Calculated properties

| Compound | Space group | Method | Result |
|---|---|---|---|
| NbPd4 | I4/m | MS1 | conventional cell volume (Z = 2) 150.2 Å³ |
| Na3MnIn3S8 | R-3m | r²SCAN | conventional cell volume (hexagonal axes, Z = 3) 974.2 Å³ |
| C2N2Nb3Ti | Pmm2 | r²SCAN | conventional cell volume 85.99 Å³; number of formula units Z 1 |
| AlBGaInP4 | Pm | GGA-PBEsol | conventional cell volume (Z = 1) 150.4 Å³; volume per atom 18.80 Å³ |
| PtSi | Fm-3m | GGA-PBE | conventional cell volume 129.0 Å³; number of atoms in the cell 8 |
| ordered AgTe0.5S0.5 | Cmc21 | optPBE-vdW | conventional cell volume 412.9 Å³; number of atoms in the cell 16 |
| Ge2MgO6Zn | C2/c | SevenNet-l3i5 (machine-learned potential) | conventional cell volume 466.0 Å³; number of formula units Z 4 |
| Li2O4SiTl2 | I-42m | r²SCAN | conventional cell volume (Z = 2) 288.0 Å³ |